Computed values

BiFeO4 (space group I4_1/a), P = 3 GPa | r²SCAN | dilatation ΔV/V -2.417 %
Al3CoCu8Ti4 (space group P4/mmm), P = 12 GPa | r²SCAN | dilatation ΔV/V -7.006 %
MgO2Zn (space group P6_3mc), P = 3 GPa | r²SCAN | dilatation ΔV/V -2.010 %
Ge3Sn (space group R3m), P = 0.5 GPa | r²SCAN | dilatation ΔV/V -0.804 %
MgO6Zn5 (space group P-3m1), P = 6 GPa | r²SCAN | dilatation ΔV/V -2.945 %
Bi4O12Ti3 (space group I4/mmm), P = 7.5 GPa | r²SCAN | dilatation ΔV/V -4.724 %
Mg3ZnSe4 (space group R-3m), at 5 GPa | r²SCAN | dilatation ΔV/V -6.058 %